r2SCAN+U gives CsW(PO4)2 in C2/m a maximum local spin magnetic moment μ_spin within a sphere of 0.47 μB.
r2SCAN with HSE06 band edges predicts that the point defect Al_Ti in Ruddlesden-Popper strontium orthotitanate (remark: further charges may be stable) has an emission bandwidth at room temperature for electron capture by a center of charge 0 of 0.60 eV.